Simulation summary

formula	symmetry	method	result
rhombohedral Ca₂TeBr₂	R3m, rhombohedral	r2SCAN with the gap of HSE06, with independent particles	imaginary part of the film's refractive index at 193 nm 1.18; thin-film refractive index (n) at λ = 193 nm 2.42
orthorhombic GaCo₂Pr₂C	Immm, orthorhombic	r2SCAN, with independent particles	imaginary part of the film's refractive index at 193 nm 1.92; thin-film refractive index (n) at λ = 193 nm 1.38; film thickness required to reach an optical density of 3 at 193 nm 57 nm
monoclinic zirconium nitride fluoride	P2₁/c, monoclinic	r2SCAN with the gap of HSE06, with independent particles	imaginary part of the film's refractive index at 193 nm 0.82; thin-film refractive index (n) at λ = 193 nm 2.47
delafossite CuGaO2	R-3m	r2SCAN with the gap of HSE06, with independent particles	imaginary part of the film's refractive index at 193 nm 1.37; thin-film refractive index (n) at λ = 193 nm 1.52